Computed values

At the HSE06 with spin–orbit coupling level, electrons in Ca2MgBiSb in Cmc21 shows a peak thermoelectric power factor per relaxation time at 300 K of 3.9 ×10¹⁰ W/(m K² s), a peak thermoelectric power factor per relaxation time at 600 K of 10 ×10¹⁰ W/(m K² s) and a peak thermoelectric power factor per relaxation time at 900 K of 18 ×10¹⁰ W/(m K² s).
According to r2SCAN with spin–orbit coupling, electrons in Ca5Ta4O15 in P-3m1 has a peak thermoelectric power factor per relaxation time at 300 K of 8.0 ×10¹⁰ W/(m K² s), a peak thermoelectric power factor per relaxation time at 600 K of 23 ×10¹⁰ W/(m K² s) and a peak thermoelectric power factor per relaxation time at 900 K of 37 ×10¹⁰ W/(m K² s).
At the r2SCAN with spin–orbit coupling level, mobile electrons in Pb2As3O6Br in P21/m shows a peak thermoelectric power factor per relaxation time at 300 K of 6.7 ×10¹⁰ W/(m K² s), a peak thermoelectric power factor per relaxation time at 600 K of 12 ×10¹⁰ W/(m K² s) and a peak thermoelectric power factor per relaxation time at 900 K of 14 ×10¹⁰ W/(m K² s).
At the HSE06 with spin–orbit coupling level, electrons in Cu2ZnSnS4 in I-42m shows a peak τ-scaled power factor σS²/τ at 300 K under the constraint abs(S) ≥ 100 μV K⁻¹ of 1.6 ×10¹⁰ W/(m K² s), a peak τ-scaled power factor σS²/τ at 600 K under the constraint abs(S) ≥ 100 μV K⁻¹ of 4.5 ×10¹⁰ W/(m K² s) and a peak τ-scaled power factor σS²/τ at 900 K under the constraint abs(S) ≥ 100 μV K⁻¹ of 20 ×10¹⁰ W/(m K² s).
At the HSE06 with spin–orbit coupling level, mobile electrons in chalcopyrite zinc germanium diarsenide shows a peak τ-scaled power factor σS²/τ at 300 K under the constraint abs(S) ≥ 100 μV K⁻¹ of 7.3 ×10¹⁰ W/(m K² s) and a peak τ-scaled power factor σS²/τ at 600 K under the constraint abs(S) ≥ 100 μV K⁻¹ of 39 ×10¹⁰ W/(m K² s).
According to r2SCAN with spin–orbit coupling, holes in ScAlN2 in Pmc21 has a peak τ-scaled power factor σS²/τ at 300 K under the constraint abs(S) ≥ 100 μV K⁻¹ of 7.3 ×10¹⁰ W/(m K² s).
At the HSE06 with spin–orbit coupling level, holes in 2H-LiNbS2 in P63/mmc shows a peak thermoelectric power factor per relaxation time at 300 K of 4.7 ×10¹⁰ W/(m K² s) and a peak thermoelectric power factor per relaxation time at 900 K of 32 ×10¹⁰ W/(m K² s).
At the r2SCAN with spin–orbit coupling level, holes in Rb2(OH)Br in P21/m (remark: The holes are so heavy that they may hop rather than move in bands, which the calculation assumes) shows a peak thermoelectric power factor per relaxation time at 300 K of 10 ×10¹⁰ W/(m K² s), a peak thermoelectric power factor per relaxation time at 600 K of 8.5 ×10¹⁰ W/(m K² s) and a peak thermoelectric power factor per relaxation time at 900 K of 6.7 ×10¹⁰ W/(m K² s).
At the HSE06 with spin–orbit coupling level, holes in SrCaZr2O6 in Cmmm shows a peak thermoelectric power factor per relaxation time at 300 K of 17 ×10¹⁰ W/(m K² s), a peak thermoelectric power factor per relaxation time at 600 K of 52 ×10¹⁰ W/(m K² s) and a peak thermoelectric power factor per relaxation time at 900 K of 74 ×10¹⁰ W/(m K² s).
At the HSE06 with spin–orbit coupling level, holes in Sr2Zn2O2SeS in P3m1 shows a peak thermoelectric power factor per relaxation time at 300 K of 3.8 ×10¹⁰ W/(m K² s), a peak thermoelectric power factor per relaxation time at 600 K of 11 ×10¹⁰ W/(m K² s) and a peak thermoelectric power factor per relaxation time at 900 K of 18 ×10¹⁰ W/(m K² s).
At the r2SCAN with spin–orbit coupling level, mobile electrons in LiH2AsO4 (lithium dihydrogen arsenate) in Pna21 shows a peak thermoelectric power factor per relaxation time at 300 K of 3.2 ×10¹⁰ W/(m K² s), a peak thermoelectric power factor per relaxation time at 600 K of 8.7 ×10¹⁰ W/(m K² s) and a peak thermoelectric power factor per relaxation time at 900 K of 16 ×10¹⁰ W/(m K² s).
At the HSE06 with spin–orbit coupling level, holes in Ba3CrO6 in Cmc21 shows a peak thermoelectric power factor per relaxation time at 300 K of 11 ×10¹⁰ W/(m K² s), a peak thermoelectric power factor per relaxation time at 600 K of 13 ×10¹⁰ W/(m K² s) and a peak thermoelectric power factor per relaxation time at 900 K of 14 ×10¹⁰ W/(m K² s).
At the HSE06 with spin–orbit coupling level, electrons in CaZrGe2O7 in C2 shows a peak thermoelectric power factor per relaxation time at 300 K of 2.9 ×10¹⁰ W/(m K² s), a peak thermoelectric power factor per relaxation time at 600 K of 7.7 ×10¹⁰ W/(m K² s) and a peak thermoelectric power factor per relaxation time at 900 K of 13 ×10¹⁰ W/(m K² s).
According to r2SCAN with spin–orbit coupling, holes in Cu2ZnSnSe3S in P1 (remark: The undoped crystal's own electrons and holes change the coefficient by 10 μV/K or more up to 10¹⁸ per cm³ at 300 K, up to 10¹⁹ at 600 K and up to 10²⁰ at 900 K, and the second set's often at heavier doping and lower temperature too. Those values, of which some even have their sign reversed, hang on the gap, and on giving electrons and holes the same relaxation time. r2SCAN usually makes a gap too narrow. HSE06 gives these bands a gap of 0.86 eV) has a peak τ-scaled power factor σS²/τ at 300 K under the constraint abs(S) ≥ 100 μV K⁻¹ of 15 ×10¹⁰ W/(m K² s).
At the HSE06 with spin–orbit coupling level, holes in ZnInGaSe4 in I-4 shows a peak τ-scaled power factor σS²/τ at 300 K under the constraint abs(S) ≥ 100 μV K⁻¹ of 8.1 ×10¹⁰ W/(m K² s) and a peak τ-scaled power factor σS²/τ at 600 K under the constraint abs(S) ≥ 100 μV K⁻¹ of 28 ×10¹⁰ W/(m K² s).
According to r2SCAN with spin–orbit coupling, holes in CdIn4As4S in R3m (remark: The undoped crystal's own electrons and holes change the coefficient by 10 μV/K or more up to 10¹⁸ per cm³ at 300 K, up to 10¹⁹ at 600 K and up to 10²⁰ at 900 K, and the second set's often at heavier doping and lower temperature too. Those values, of which some even have their sign reversed, hang on the gap, and on giving electrons and holes the same relaxation time. r2SCAN usually makes a gap too narrow. HSE06 gives these bands a gap of 0.39 eV) has a peak τ-scaled power factor σS²/τ at 300 K under the constraint abs(S) ≥ 100 μV K⁻¹ of 1.9 ×10¹⁰ W/(m K² s), a peak τ-scaled power factor σS²/τ at 600 K under the constraint abs(S) ≥ 100 μV K⁻¹ of 8.5 ×10¹⁰ W/(m K² s) and a peak τ-scaled power factor σS²/τ at 900 K under the constraint abs(S) ≥ 100 μV K⁻¹ of 18 ×10¹⁰ W/(m K² s).
At the r2SCAN with spin–orbit coupling level, mobile electrons in nalipoite (NaLi2PO4) shows a peak thermoelectric power factor per relaxation time at 300 K of 3.1 ×10¹⁰ W/(m K² s), a peak thermoelectric power factor per relaxation time at 600 K of 8.8 ×10¹⁰ W/(m K² s) and a peak thermoelectric power factor per relaxation time at 900 K of 16 ×10¹⁰ W/(m K² s).
According to r2SCAN with spin–orbit coupling, holes in Bi3ScSe6 in P21/m (remark: The undoped crystal's own electrons and holes change the coefficient by 10 μV/K or more up to 10¹⁹ per cm³ at 600 K and up to 10²⁰ at 900 K, and the second set's often at heavier doping and lower temperature too. Those values, of which some even have their sign reversed, hang on the gap, and on giving electrons and holes the same relaxation time. r2SCAN usually makes a gap too narrow. HSE06 gives these bands a gap of 0.56 eV) has a peak thermoelectric power factor per relaxation time at 300 K of 3.8 ×10¹⁰ W/(m K² s), a peak thermoelectric power factor per relaxation time at 600 K of 7.0 ×10¹⁰ W/(m K² s) and a peak thermoelectric power factor per relaxation time at 900 K of 10 ×10¹⁰ W/(m K² s).
According to r2SCAN with spin–orbit coupling, mobile electrons in Tl2TeBr6 in P4/mnc has a peak τ-scaled power factor σS²/τ at 300 K under the constraint abs(S) ≥ 100 μV K⁻¹ of 7.3 ×10¹⁰ W/(m K² s).
According to r2SCAN with spin–orbit coupling, holes in IrBi2 in P21/c (remark: The undoped crystal's own electrons and holes change the coefficient by 10 μV/K or more up to 10²⁰ per cm³ at 300 K, up to 10²⁰ at 600 K and up to 10²¹ at 900 K, and the second set's often at heavier doping and lower temperature too. Those values, of which some even have their sign reversed, hang on the overlap, and on giving electrons and holes the same relaxation time. HSE06 gives these bands a gap of 0.07 eV) has a peak thermoelectric power factor per relaxation time at 300 K of 19 ×10¹⁰ W/(m K² s), a peak thermoelectric power factor per relaxation time at 600 K of 45 ×10¹⁰ W/(m K² s) and a peak thermoelectric power factor per relaxation time at 900 K of 56 ×10¹⁰ W/(m K² s).
At the r2SCAN with spin–orbit coupling level, holes in Ag2HgGeTe4 in I-4 (remark: The undoped crystal's own electrons and holes change the coefficient by 10 μV/K or more up to 10¹⁹ per cm³ at 300 K, up to 10¹⁹ at 600 K and up to 10²⁰ at 900 K, and the second set's often at heavier doping and lower temperature too. Those values, of which some even have their sign reversed, hang on the gap, and on giving electrons and holes the same relaxation time. r2SCAN usually makes a gap too narrow. HSE06 gives these bands a gap of 0.33 eV) shows a peak τ-scaled power factor σS²/τ at 600 K under the constraint abs(S) ≥ 100 μV K⁻¹ of 16 ×10¹⁰ W/(m K² s).
According to HSE06 with spin–orbit coupling, holes in K2PbP4O12 in I-4 has a peak thermoelectric power factor per relaxation time at 300 K of 4.6 ×10¹⁰ W/(m K² s), a peak thermoelectric power factor per relaxation time at 600 K of 11 ×10¹⁰ W/(m K² s) and a peak thermoelectric power factor per relaxation time at 900 K of 13 ×10¹⁰ W/(m K² s).
According to r2SCAN with spin–orbit coupling, holes in CsSbClF3 in I-42m has a peak thermoelectric power factor per relaxation time at 300 K of 7.7 ×10¹⁰ W/(m K² s), a peak thermoelectric power factor per relaxation time at 600 K of 9.0 ×10¹⁰ W/(m K² s) and a peak thermoelectric power factor per relaxation time at 900 K of 7.8 ×10¹⁰ W/(m K² s).
According to HSE06 with spin–orbit coupling, holes in Ca4BiNTe in Cmcm has a peak τ-scaled power factor σS²/τ at 300 K under the constraint abs(S) ≥ 100 μV K⁻¹ of 2.1 ×10¹⁰ W/(m K² s).
At the HSE06 with spin–orbit coupling level, mobile electrons in alpha-BaSn(PO4)2 shows a peak thermoelectric power factor per relaxation time at 300 K of 3.3 ×10¹⁰ W/(m K² s), a peak thermoelectric power factor per relaxation time at 600 K of 8.8 ×10¹⁰ W/(m K² s) and a peak thermoelectric power factor per relaxation time at 900 K of 16 ×10¹⁰ W/(m K² s).
At the HSE06 with spin–orbit coupling level, electrons in Y4Te3S4 in C2/m shows a peak thermoelectric power factor per relaxation time at 300 K of 38 ×10¹⁰ W/(m K² s), a peak thermoelectric power factor per relaxation time at 600 K of 69 ×10¹⁰ W/(m K² s) and a peak thermoelectric power factor per relaxation time at 900 K of 85 ×10¹⁰ W/(m K² s).
At the r2SCAN with spin–orbit coupling level, holes in Na2CdSnS4 in I-4 shows a peak τ-scaled power factor σS²/τ at 300 K under the constraint abs(S) ≥ 100 μV K⁻¹ of 5.5 ×10¹⁰ W/(m K² s).
According to r2SCAN with spin–orbit coupling, holes in brookite (titanium(IV) oxide) has a peak thermoelectric power factor per relaxation time at 300 K of 14 ×10¹⁰ W/(m K² s), a peak thermoelectric power factor per relaxation time at 600 K of 32 ×10¹⁰ W/(m K² s) and a peak thermoelectric power factor per relaxation time at 900 K of 43 ×10¹⁰ W/(m K² s).
According to r2SCAN with spin–orbit coupling, mobile electrons in CaPtSi3 in I4mm (remark: The undoped crystal's own electrons and holes change the coefficient by 10 μV/K or more up to 10²¹ per cm³ at 300 K, up to 10²¹ at 600 K and up to 10²¹ at 900 K, and the second set's often at heavier doping and lower temperature too. Those values hang on the overlap, and on giving electrons and holes the same relaxation time) has a peak thermoelectric power factor per relaxation time at 300 K of 0.069 ×10¹⁰ W/(m K² s), a peak thermoelectric power factor per relaxation time at 600 K of 0.30 ×10¹⁰ W/(m K² s) and a peak thermoelectric power factor per relaxation time at 900 K of 0.70 ×10¹⁰ W/(m K² s).
At the r2SCAN with spin–orbit coupling level, mobile electrons in Sr2AgSbO6 in P21/c (remark: The undoped crystal's own electrons and holes change the coefficient by 10 μV/K or more up to 10¹⁸ per cm³ at 900 K, and the second set's often at heavier doping and lower temperature too. Those values hang on the gap, and on giving electrons and holes the same relaxation time. r2SCAN usually makes a gap too narrow) shows a peak thermoelectric power factor per relaxation time at 300 K of 21 ×10¹⁰ W/(m K² s), a peak thermoelectric power factor per relaxation time at 600 K of 30 ×10¹⁰ W/(m K² s) and a peak thermoelectric power factor per relaxation time at 900 K of 33 ×10¹⁰ W/(m K² s).
At the r2SCAN with spin–orbit coupling level, holes in LuBi2O4Cl in P4/mmm shows a peak thermoelectric power factor per relaxation time at 300 K of 13 ×10¹⁰ W/(m K² s), a peak thermoelectric power factor per relaxation time at 600 K of 36 ×10¹⁰ W/(m K² s) and a peak thermoelectric power factor per relaxation time at 900 K of 53 ×10¹⁰ W/(m K² s).
According to r2SCAN with spin–orbit coupling, holes in K3Nb3O6(BO3)2 in P31m (remark: The holes are so heavy that they may hop rather than move in bands, which the calculation assumes) has a peak thermoelectric power factor per relaxation time at 300 K of 13 ×10¹⁰ W/(m K² s), a peak thermoelectric power factor per relaxation time at 600 K of 23 ×10¹⁰ W/(m K² s) and a peak thermoelectric power factor per relaxation time at 900 K of 29 ×10¹⁰ W/(m K² s).